Calculated properties

r2SCAN gives chromium tetraphosphide (CrP4) (No. 12) a cell volume V (10 atoms) of 161.9 Å³ and a volume per atom of 16.19 Å³.